First-principles data

triclinic Ag₈Te₃Se (P1) was studied in HSE06 + spin-orbit coupling, where its Seebeck coefficient α at 300 K without doping equals -523 μV/K, its Seebeck coefficient α at 600 K without doping equals -274 μV/K and its Seebeck coefficient α at 900 K without doping equals -199 μV/K.
Within HSE06 + spin-orbit coupling, zinc-blende GaSb (F-43m) is found to have a Seebeck coefficient α at 600 K without doping of -382 μV/K and a Seebeck coefficient α at 900 K without doping of -276 μV/K.
Within HSE06 + spin-orbit coupling, AuTeI (P21/c) is found to have a Seebeck coefficient along the maximum-conductivity direction at zero doping and T = 600 K of 315 μV/K, a Seebeck coefficient along the maximum-conductivity direction at zero doping and T = 900 K of 155 μV/K, a zero-doping Seebeck coefficient at 600 K in the second most conductive principal direction of -598 μV/K, a zero-doping Seebeck coefficient at 900 K in the second most conductive principal direction of -418 μV/K, an intrinsic thermopower along the third most conductive direction at 600 K of 105 μV/K and an intrinsic thermopower along the third most conductive direction at 900 K of 172 μV/K.
rhombohedral cobalt scandium bromide CoSc₇Br₁₂ (R-3) was studied in r²SCAN + spin-orbit coupling (remark: The undoped crystal's own electrons and holes change the coefficient by 10 μV/K or more up to 10¹⁹ per cm³ at 300 K, up to 10²¹ at 600 K and up to 10²¹ at 900 K, and the second set's often at heavier doping and lower temperature too. Those values hang on the gap, and on giving electrons and holes the same relaxation time. r2SCAN usually makes a gap too narrow. HSE06 gives these bands a gap of 0.64 eV), where its thermoelectric power of the undoped crystal parallel to the a axis at 300 K equals 275 μV/K, its thermoelectric power of the undoped crystal parallel to the a axis at 600 K equals 204 μV/K, its thermoelectric power of the undoped crystal parallel to the a axis at 900 K equals 175 μV/K, its Seebeck coefficient along c at zero doping and T = 300 K equals 136 μV/K, its Seebeck coefficient along c at zero doping and T = 600 K equals 87 μV/K and its Seebeck coefficient along c at zero doping and T = 900 K equals 58 μV/K.
Within HSE06, tetragonal praseodymium rhodium germanide PrRhGe₃ (I4mm) is found to have a thermoelectric power of the undoped crystal parallel to the a axis at 300 K of -3 μV/K, a thermoelectric power of the undoped crystal parallel to the a axis at 600 K of -4 μV/K, a thermoelectric power of the undoped crystal parallel to the a axis at 900 K of -6 μV/K, a Seebeck coefficient along c at zero doping and T = 300 K of 5 μV/K, a Seebeck coefficient along c at zero doping and T = 600 K of 10 μV/K and a Seebeck coefficient along c at zero doping and T = 900 K of 14 μV/K.
Within HSE06 + spin-orbit coupling, diamond-cubic Ge (Fd-3m) is found to have a Seebeck coefficient α at 600 K without doping of -312 μV/K and a Seebeck coefficient α at 900 K without doping of -218 μV/K.
orthorhombic Ba₄Te₃Se (Cmmm) was studied in r²SCAN + spin-orbit coupling, where its thermoelectric power of the undoped crystal parallel to the a axis at 900 K equals -409 μV/K, its intrinsic b-axis thermopower at 900 K equals -392 μV/K and its Seebeck coefficient along c at zero doping and T = 900 K equals -373 μV/K.
orthorhombic B (Pnnm) was studied in r²SCAN + spin-orbit coupling, where its Seebeck coefficient α at 900 K without doping equals -203 μV/K.
Within r²SCAN + spin-orbit coupling, orthorhombic strontium niobium oxide SrNb₂O₄ (Pbcm) is found to have a thermoelectric power of the undoped crystal parallel to the a axis at 900 K of 203 μV/K and a Seebeck coefficient along c at zero doping and T = 900 K of 134 μV/K.
BiPd2O4 (P-1) was studied in HSE06 + spin-orbit coupling, where its intrinsic thermopower along the third most conductive direction at 300 K equals -524 μV/K, its intrinsic thermopower along the third most conductive direction at 600 K equals -346 μV/K and its intrinsic thermopower along the third most conductive direction at 900 K equals -268 μV/K.
cubic Li₂ZnSn intermetallic (Fm-3m) was studied in r²SCAN + spin-orbit coupling (remark: The undoped crystal's own electrons and holes change the coefficient by 10 μV/K or more up to 10²¹ per cm³ at 300 K, up to 10²¹ at 600 K and up to 10²¹ at 900 K, and the second set's often at heavier doping and lower temperature too. Those values hang on the overlap, and on giving electrons and holes the same relaxation time. r2SCAN can close a real gap. HSE06 gives these bands no gap), where its Seebeck coefficient α at 300 K without doping equals 2 μV/K, its Seebeck coefficient α at 600 K without doping equals 5 μV/K and its Seebeck coefficient α at 900 K without doping equals 7 μV/K.
tetragonal mercury cadmium zinc telluride Hg₂Cd₂ZnTe₅ (I-4m2) was studied in r²SCAN + spin-orbit coupling (remark: The undoped crystal's own electrons and holes change the coefficient by 10 μV/K or more up to 10¹⁹ per cm³ at 600 K and up to 10¹⁹ at 900 K, and the second set's often at heavier doping and lower temperature too. Those values, of which some even have their sign reversed, hang on the gap, and on giving electrons and holes the same relaxation time. r2SCAN usually makes a gap too narrow. HSE06 gives these bands a gap of 0.60 eV), where its Seebeck coefficient α at 300 K without doping equals -361 μV/K, its Seebeck coefficient α at 600 K without doping equals -191 μV/K and its Seebeck coefficient α at 900 K without doping equals -139 μV/K.
Within r²SCAN + spin-orbit coupling, monoclinic copper zinc indium sulfide Cu₂ZnIn₂S₅ (Cm) (remark: The undoped crystal's own electrons and holes change the coefficient by 10 μV/K or more up to 10¹⁹ per cm³ at 600 K and up to 10²⁰ at 900 K, and the second set's often at heavier doping and lower temperature too. Those values, of which some even have their sign reversed, hang on the gap, and on giving electrons and holes the same relaxation time. r2SCAN usually makes a gap too narrow. HSE06 gives these bands a gap of 1.17 eV) is found to have a Seebeck coefficient along the maximum-conductivity direction at zero doping and T = 300 K of -123 μV/K, a Seebeck coefficient along the maximum-conductivity direction at zero doping and T = 600 K of -45 μV/K, a Seebeck coefficient along the maximum-conductivity direction at zero doping and T = 900 K of -30 μV/K, a zero-doping Seebeck coefficient at 300 K in the second most conductive principal direction of -450 μV/K, a zero-doping Seebeck coefficient at 600 K in the second most conductive principal direction of -249 μV/K and a zero-doping Seebeck coefficient at 900 K in the second most conductive principal direction of -192 μV/K.
rhombohedral Mg₂TeS (R3m) was studied in r²SCAN + spin-orbit coupling, where its Seebeck coefficient α at 900 K without doping equals -461 μV/K.
marcasite-type RuSb₂ (Pnnm) was studied in r²SCAN + spin-orbit coupling (remark: The undoped crystal's own electrons and holes change the coefficient by 10 μV/K or more up to 10¹⁸ per cm³ at 300 K, up to 10²⁰ at 600 K and up to 10²⁰ at 900 K, and the second set's often at heavier doping and lower temperature too. Those values hang on the gap, and on giving electrons and holes the same relaxation time. HSE06 gives these bands a gap of 0.52 eV), where its thermoelectric power of the undoped crystal parallel to the a axis at 300 K equals 37 μV/K, its thermoelectric power of the undoped crystal parallel to the a axis at 600 K equals 43 μV/K, its thermoelectric power of the undoped crystal parallel to the a axis at 900 K equals 37 μV/K, its intrinsic b-axis thermopower at 300 K equals 302 μV/K, its intrinsic b-axis thermopower at 600 K equals 238 μV/K and its intrinsic b-axis thermopower at 900 K equals 203 μV/K.
Within HSE06 + spin-orbit coupling, InSb3S6 (P21/m) is found to have a Seebeck coefficient along the maximum-conductivity direction at zero doping and T = 900 K of -596 μV/K and a zero-doping Seebeck coefficient at 900 K in the second most conductive principal direction of 804 μV/K.
LiSr2Ge3 (Fmmm) was studied in HSE06 + spin-orbit coupling, where its Seebeck coefficient α at 300 K without doping equals -4 μV/K, its Seebeck coefficient α at 600 K without doping equals -13 μV/K and its Seebeck coefficient α at 900 K without doping equals -22 μV/K.
monoclinic Sc₄Se₅S (C2/m) was studied in r²SCAN + spin-orbit coupling (remark: The undoped crystal's own electrons and holes change the coefficient by 10 μV/K or more up to 10²⁰ per cm³ at 300 K, up to 10²⁰ at 600 K and up to 10²¹ at 900 K, and the second set's often at heavier doping and lower temperature too. Those values, of which some even have their sign reversed, hang on the overlap, and on giving electrons and holes the same relaxation time. r2SCAN can close a real gap. HSE06 gives these bands a gap of 0.40 eV), where its intrinsic thermopower along the third most conductive direction at 300 K equals 151 μV/K, its intrinsic thermopower along the third most conductive direction at 600 K equals 198 μV/K and its intrinsic thermopower along the third most conductive direction at 900 K equals 210 μV/K.
Within r²SCAN + spin-orbit coupling, cubic gallium aluminum arsenide Ga₇AlAs₈ (F-43m) is found to have a Seebeck coefficient α at 600 K without doping of -571 μV/K and a Seebeck coefficient α at 900 K without doping of -360 μV/K.
Within HSE06 + spin-orbit coupling, LaAsP4 (P21/m) is found to have a Seebeck coefficient α at 300 K without doping of -426 μV/K, a Seebeck coefficient α at 600 K without doping of -236 μV/K and a Seebeck coefficient α at 900 K without doping of -181 μV/K.
Within HSE06 + spin-orbit coupling, tetragonal silver cadmium indium selenide AgCd₂InSe₄ (I-42m) is found to have a thermoelectric power of the undoped crystal parallel to the a axis at 600 K of -726 μV/K, a thermoelectric power of the undoped crystal parallel to the a axis at 900 K of -479 μV/K, a Seebeck coefficient along c at zero doping and T = 600 K of -704 μV/K and a Seebeck coefficient along c at zero doping and T = 900 K of -469 μV/K.
Ba2TeSe2 (I4/mmm) was studied in r²SCAN + spin-orbit coupling, where its Seebeck coefficient along c at zero doping and T = 900 K equals -606 μV/K.
hexagonal scandium gold germanide ScAuGe (P6₃mc) was studied in r²SCAN + spin-orbit coupling (remark: The undoped crystal's own electrons and holes change the coefficient by 10 μV/K or more up to 10²⁰ per cm³ at 300 K, up to 10²⁰ at 600 K and up to 10²⁰ at 900 K, and the second set's often at heavier doping and lower temperature too. Those values, of which some even have their sign reversed, hang on the overlap, and on giving electrons and holes the same relaxation time. r2SCAN can close a real gap. HSE06 gives these bands no gap), where its thermoelectric power of the undoped crystal parallel to the a axis at 300 K equals 8 μV/K, its thermoelectric power of the undoped crystal parallel to the a axis at 600 K equals 20 μV/K, its thermoelectric power of the undoped crystal parallel to the a axis at 900 K equals 27 μV/K, its Seebeck coefficient along c at zero doping and T = 300 K equals -73 μV/K, its Seebeck coefficient along c at zero doping and T = 600 K equals -67 μV/K and its Seebeck coefficient along c at zero doping and T = 900 K equals -46 μV/K.
half-Heusler SnNiZr (F-43m) was studied in HSE06 + spin-orbit coupling, where its Seebeck coefficient α at 300 K without doping equals -359 μV/K, its Seebeck coefficient α at 600 K without doping equals -182 μV/K and its Seebeck coefficient α at 900 K without doping equals -130 μV/K.